Calculated properties

crystal	space group	method	unit-cell volume [Å³]	number of formula units Z
trigonal HfZr$_2$Se$_6$	P-3m1	r²SCAN	211.8	1